First-principles data

[DFT (PBE)] monoclinic In3AlP2As2 (space group Pm): mean bond length at the In site for 4-fold coordination = 2.612 Å